DFT results

1. tetragonal Ag4InSc5 [P4/mmm], (110)-oriented surface, Ag4InSc5-terminated, with Ag4InSc5 beneath: r2SCAN surface energy γ 1.22 J/m²
2. Sc6Pd16Ge7 [Fm-3m], (110) surface: r2SCAN surface energy γ 1.34 J/m²
3. tetragonal CoGe2Hf [P4/nmm], (100)-oriented surface, slab thickness = 11.3 Å: GAM (remark: doubtful: it includes the strain energy of another functional's geometry) surface energy γ 1.78 J/m²
4. orthorhombic C2CoLu [Amm2], (111)-oriented surface, non-spin-polarized: r2SCAN surface energy γ 1.80 J/m²
5. monoclinic AgPd4Sn [C2/m], (100)-oriented surface, slab thickness = 12.6 Å: r2SCAN+D3(BJ) surface energy γ 1.94 J/m²
6. β-cupric pyrophosphate, (001)-oriented surface, terminated by a half layer of Cu, with 2 O beneath: r2SCAN surface energy γ 0.69 J/m²
7. trigonal BiO6PtTe [P-31c], (10-10)-oriented surface, terminated by Te (out of PtTe), with a half layer of O, a half layer of O, Pt (out of PtTe) and Bi2O4 beneath: r2SCAN surface energy γ 0.43 J/m²
8. orthorhombic AsErTe [Pnma], (001)-oriented surface, Er-terminated, with Te beneath: r2SCAN surface energy γ 0.86 J/m²
9. orthorhombic HfSi2Ta3 [Fmm2], (113)-oriented surface: r2SCAN surface energy γ 2.62 J/m²
10. wurtzite beryllia [P63mc], (10-10)-oriented surface: r2SCAN+rVV10 surface energy γ 1.79 J/m²
11. trigonal Cl8MnV3 [P-3m1], (0001)-oriented surface: r2SCAN+U+rVV10 surface energy γ 0.11 J/m²
12. Cs2PbZn2S4 [C2/m], (010) surface, 6.1 Å film: PBEsol surface energy γ 0.43 J/m²
13. hexagonal Mo2NPt [P63/mmc], (10-10)-oriented surface: r2SCAN surface energy γ 2.08 J/m²
14. BaPd3Ag2 [P6/mmm], (11-21) surface: r2SCAN surface energy γ 1.05 J/m²
15. rhombohedral AgCFeO6Se [R3], (01-12)-oriented surface: r2SCAN+U (remark: may be polar) surface energy γ 0.36 J/m²
16. monoclinic Co3SiSn5 [C2/m], (10-1)-oriented surface: r2SCAN surface energy γ 0.83 J/m²
17. tetragonal BPSe4 [I-4], (100)-oriented surface, slab thickness = 5.6 Å: WC (remark: doubtful: it includes the strain energy of another functional's geometry) surface energy γ 0.27 J/m²
18. Ti9O2N4 [P-3c1], (11-26) surface: r2SCAN surface energy γ 2.30 J/m²
19. monoclinic SiO2 (silicon dioxide) [P21/c], (001)-oriented surface, slab thickness = 12.3 Å: AM05 (remark: doubtful: it includes the strain energy of another functional's geometry) surface energy γ 0.66 J/m²; vs measured: SiO2 (phase not stated): mean surface energy 0.3 J/m²
20. Cu10Sb3 [P63/m], (11-20) surface: r2SCAN surface energy γ 0.65 J/m²
21. tetragonal Bi3O2Sr6 [I4/mmm], (103)-oriented surface, Bi-terminated, with 2 Sr beneath: r2SCAN+rVV10 surface energy γ 0.73 J/m²
22. monoclinic GeO2 (germanium oxide) [C2/m], (100)-oriented surface, slab thickness = 13.7 Å: HSE06 surface energy γ 0.76 J/m²
23. monoclinic In3Se4 [C2/m], (110)-oriented surface, slab thickness = 7.6 Å: r2SCAN+SOC (remark: doubtful: it includes the strain energy of another functional's geometry) surface energy γ 0.23 J/m²
24. orthorhombic La2S5Zr [Pnma], (100)-oriented surface, S-terminated, with S and 2 La beneath: r2SCAN surface energy γ 0.91 J/m²